MgCdS<sub>2</sub> (space group Cmmm) was studied in r2SCAN+rVV10, where its volume of the unit cell equals 397.0 Å³ and its number of formula units Z equals 4.
Within DFT (PBEsol), VMo3N4 (space group P63mc) is found to have a unit cell volume (Z = 2) of 151.7 Å³ and a volume per atom of 9.480 Å³.